Formula	Symmetry	System	Method	Result
skutterudite SrRu4Sb12	-	Ge_Sb, on 1 of 24 sublattice sites	r²SCAN+D3(BJ)-ATM	density of states N(E) averaged over approximately EF ± 0.4 eV 0.516 states/eV per atom
HgAlICl4	C2/m	-	r²SCAN+rVV10	computed band gap Eg 2.71 eV